First-principles data

compound & space group & theory & energy spacing of the two uppermost valence bands [eV] \\
\hline
KIn2GaBr4 & P2/m & r2SCAN+rVV10 & 0.91 \\